CoPd [#166] / PBEsol+DMFT / electronic heat capacity coefficient γ 42.40 mJ/(mol K²)
Ti3Ga2 [C2/m] / PBEsol+DMFT / electronic heat capacity coefficient γ 18.480 mJ/(mol K²)
MnFe6 [#12] / PBEsol+DMFT (remark: not the ground state) / electronic heat capacity coefficient γ 52.878 mJ/(mol K²)
V4N [#65] / PBEsol+DMFT / electronic heat capacity coefficient γ 7.045 mJ/(mol K²)
RuPt3, thin film exposing the (110) face, about 10 Å thick ({100} on the underlying cubic axes) / PBEsol+DMFT / electronic heat capacity coefficient γ 15.132 mJ/(mol K²)
HfNbSn [#139] / PBEsol+DMFT / electronic heat capacity coefficient γ 4.125 mJ/(mol K²)
NbAu6Ni [P4/mmm] / PBEsol+DMFT / electronic heat capacity coefficient γ 40.584 mJ/(mol K²)
TiSi2-type TiGe2, +1% uniaxial strain along [100] / PBEsol+DMFT / electronic heat capacity coefficient γ 2.751 mJ/(mol K²)
YTi2Al4 [#139], (100) surface plane, 3.4 Å film / PBEsol+DMFT / electronic heat capacity coefficient γ 25.424 mJ/(mol K²)
NiAu2In [P4/mmm] / PBEsol+DMFT / electronic heat capacity coefficient γ 9.000 mJ/(mol K²)
VFe5Al4 [#123] / PBEsol+DMFT / electronic heat capacity coefficient γ 40.75 mJ/(mol K²)
Co3Ni5 [#119] / PBEsol+DMFT / electronic heat capacity coefficient γ 173.52 mJ/(mol K²)
ScNbCo2 [#123], (110) surface plane, 4.3 Å film / PBEsol+DMFT / electronic heat capacity coefficient γ 10.304 mJ/(mol K²)
Sc2Zr2Ti3MnP4 [#35] / PBEsol+DMFT / electronic heat capacity coefficient γ 44.58 mJ/(mol K²)
Fe2Se2S [C2] / PBEsol+DMFT / electronic heat capacity coefficient γ 6.715 mJ/(mol K²)
HfTi2C [Cmmm] / PBEsol+DMFT / electronic heat capacity coefficient γ 8.440 mJ/(mol K²)
RhCo6 [C2/m], +1% biaxial strain in the (001) plane / PBEsol+DMFT / electronic heat capacity coefficient γ 104.02 mJ/(mol K²)
HfZr2TiN4 [#25] / PBEsol+DMFT / electronic heat capacity coefficient γ 7.608 mJ/(mol K²)
hcp Ni / PBEsol+DMFT / electronic heat capacity coefficient γ 25.81 mJ/(mol K²) [observed: Ni (phase not stated): Sommerfeld coefficient = 7.3 mJ/(mol K²) (1 to 19 K)]
CoMoAs2 [P63/mmc], (10-10) surface, 5.9 Å film / PBEsol+DMFT / electronic heat capacity coefficient γ 16.972 mJ/(mol K²)
Ca2RhN2 [#139] / PBEsol+DMFT / electronic heat capacity coefficient γ 10.125 mJ/(mol K²)
W2Mn4GeSi [#123] / PBEsol+DMFT / electronic heat capacity coefficient γ 11.208 mJ/(mol K²)
CrIr5As [#123], on the lattice of CrPt5As / PBEsol+DMFT / electronic heat capacity coefficient γ 14.693 mJ/(mol K²)
TaNb2W13 [Amm2] / PBEsol+DMFT / electronic heat capacity coefficient γ 13.44 mJ/(mol K²)